First-principles data

[PBE] Ni2PCl [P-4m2, tetragonal]: cell volume V (Z = 1) = 63.68 Å³
[r2SCAN] TiZrSi4 [Amm2, orthorhombic]: conventional cell volume = 185.7 Å³, number of formula units Z = 2
[revTPSS] rocksalt LaS [Fm-3m, cubic]: unit-cell volume = 201.5 Å³, number of formula units Z = 4, volume per atom = 25.19 Å³
[PBEsol] BaAuGe [P-6m2]: unit cell volume (3 atoms) = 81.81 Å³